Calculated properties

Formula & Space group & Case & Theory & Result \\
\hline
trigonal ordered W$_{0.75}$Mo$_{0.25}$Se$_{0.5}$S$_{1.5}$ & P3m1 & - & r2SCAN+rVV10 & cell volume per atom 19 Å³ per atom \\
hexagonal Sc$_{3}$NiRh$_{2}$In$_{3}$ & P$\bar{6}$2m & - & r²SCAN & unscreened Drude plasma frequency ħω_p 3.67 eV; unscreened plasma energy (minimum over polarisation directions) 3.23 eV; energy of the lowest plasmon mode 12.08 eV; opaque-surface solar absorptance α$_{sol}$ 42 %; daylight transmission at 10 nm thickness 24 %; width of the energy range where the principal components of Re ε differ in sign 0.00 eV \\
monoclinic MnBrCl & C2/m & - & r2SCAN+U+rVV10 shifted to the HSE06 gap & photon energy hν at the 1 per micron onset of direct absorption 4.89 eV; calculated E$_{onset}$ − E$_{g}$ 0.40 eV; photon energy hν at the 10 per micron onset of direct absorption 5.67 eV; 589 nm absorption coefficient due to k-conserving transitions 0.00 per μm; theoretical maximum power conversion efficiency of a 0.5 μm thick solar cell from direct absorption 0.0 % \\
tetragonal Pd$_{5}$Au$_{4}$Al$_{4}$ & I4/m & - & r²SCAN & density of states at the Fermi level with spin-orbit coupling 0.26 per eV per atom \\
zinc-blende GaAs & F-43m & Be on Ga's site next to Mg on Ga's site & HSE & net spin magnetic moment m$_{s}$ at defect charge -2 0 Bohr magnetons \\
PbMnPuO6 & P-31c & - & r²SCAN & effective mass of electrons 18.00 mₑ \\
Sc3Te & P4/mmm & - & r²SCAN & real part of the dielectric function at 633 nm 3.2; imaginary dielectric function ε$_{2}$(633 nm) 11 \\
tetragonal MnIr$_{3}$ & I4/mmm & - & OFR2 & electronic density of states near the Fermi level (within about 0.4 eV) 0.902 states/eV per atom; maximum atom-resolved spin moment 3.068 Bohr magnetons \\
orthorhombic AgF$_{2}$ & Cmce & - & r2SCAN+rVV10 & effective mass of electrons 1.90 mₑ \\
Ba2CuF6 & C2/m & - & r2SCAN+U & main component V$_{zz}$ of the EFG tensor at Ba -7.62 ×10²¹ V/m²; barium electric field gradient (EFG) asymmetry parameter 0.50; Ba quadrupolar coupling constant C$_{Q}$ (absolute value) 43.5 MHz; highest pure quadrupole resonance frequency of barium 22.6 MHz; main component V$_{zz}$ of the EFG tensor at Cu -23.9 ×10²¹ V/m²; copper electric field gradient (EFG) asymmetry parameter 0.05 \\
4H-Cu & - & - & GGA-PBEsol & lowest optical phonon frequency at Γ (imaginary shown as negative) 80.71 cm-1 \\
SrAg2Au & R3m & - & r²SCAN & real part of the dielectric function at 633 nm -10; imaginary dielectric function ε$_{2}$(633 nm) 7.4 \\